[r²SCAN] LaMnNiGe2 (I-4m2): average Bader charge of La = 1.51 e, average Bader charge of Mn = 0.51 e, average Bader charge of Ni = -0.33 e, average Bader charge of Ge = -0.85 e
[r2SCAN+rVV10] K2SiAs2 (Ibam), T/K = 600: cubic anharmonic force as a percentage of the harmonic force at classical thermal displacements = 29, Γ_4ph as a percentage of Γ_total for heat-carrying phonons = 19, tunnelling contribution as a percentage of thermal conductivity = 16
[r²SCAN] La8Ru2Ir3 (C2/m): 5d-projected electron count per Ir site in the occupied bands = 8.0, Ir 5d-band center vs. EF (occupied states) = -2.60 eV
[r²SCAN] Sn6Se2Te3S (C2): lowest zone-center optical phonon frequency (negative if imaginary) = -54.14 cm⁻¹
[r2SCAN+rVV10] Fr5AgPoO2 (P4/mmm): formation energy = -1.0 eV atom⁻¹
[r2SCAN+rVV10] BiSbSeBr (R-3m): average volume per atom = 32 A^3/atom
[r2SCAN+U] Cu3GeCl2F6 (C2/m): orbital-resolved DOS at EF for Cu 3d (eV⁻¹ per Cu atom) = 0.57, orbital-resolved DOS at EF for Ge 4s (eV⁻¹ per Ge atom) = 0.002, orbital-resolved DOS at EF for Ge 4p (eV⁻¹ per Ge atom) = 0.003, orbital-resolved DOS at EF for Cl 3p (eV⁻¹ per Cl atom) = 0.22, orbital-resolved DOS at EF for F 2p (eV⁻¹ per F atom) = 0.026
[r2SCAN+rVV10 with HSE06 band edges] C18H18Br2N2 (P21/c), oxygen-for-nitrogen substitution, in equilibrium with the host's decomposition products: formation energy (charge +1, Fermi level at VBM) = -1.23 eV, formation energy (charge 0, Fermi level at VBM) = 0.29 eV, formation energy (charge -1, Fermi level at VBM) = 4.37 eV
[r2SCAN+rVV10] monoclinic TaSb2(001)/monoclinic HfO2(11-1) interface: minimum atom–atom distance between film and substrate = 2.09 angstrom, dipole potential step across the interface = -0.06 eV
[r²SCAN] LaPd2SiH (Cmcm): formation energy = -0.9 eV atom⁻¹
[CAM-B3LYP] Mg7Se2Te5 (R3m) (remark: doubtful: the k-mesh, or the interpolation on it, may be too coarse): calculated min. direct gap = 7.751 eV
[r2SCAN+rVV10] Cs2ReOCl5 (I4mm): average volume per atom = 28 A^3/atom
[r²SCAN] Ti4ZnInN2 (P-6m2): In quadrupolar coupling constant CQ (absolute value) = 408 MHz, max. NQR freq. (In) = 67.9 MHz, N-site Vzz = -0.10 ×10²¹ V/m², N-site field-gradient asymmetry parameter = 0.00, N quadrupolar coupling constant CQ (absolute value) = 0.050 MHz, max. NQR freq. (N) = 0.038 MHz
[r²SCAN] TaW3C2N2 (Cm), +1.6% uniaxial deformation along [001], cell otherwise fixed: density of electronic states g(E) within roughly 0.2 eV on either side of the Fermi level = 0.222 states/eV per atom, energy difference ΔE with respect to the unstrained lattice = 5.961 meV/atom, uniaxial stress σ (positive in tension) = 11.31 GPa
[r²SCAN] L12 Ni3Pd (Pm-3m): modulus of rigidity (G) = 88.2 GPa, Young's modulus = 231 GPa, ν = 0.31, volumetric mass density = 9.99 g/cm^3, hydrostatic bulk modulus = 206 GPa, A^U = 0.46
[anisotropic Eliashberg theory in r2SCAN] HfTi3TaN5 (Cm): r2SCAN superconducting critical temperature from the anisotropic Eliashberg equations = 15.0 K